Formula & Symmetry & Functional & Unit cell volume (24 atoms) [Å³] \\
\hline
AgNiAu2Sn2 & Cmcm, orthorhombic & DFT-PBE & 475.3 \\